With r²SCAN, we obtain for BaRh2P4 (I4/mmm) a crystal density of 5.85 g/cc, an energy above the lowest-energy combination of other phases of 52 meV/atom, an atomization energy per atom of 4.66 eV atom⁻¹ and a N(EF) of 0.45 per eV per atom.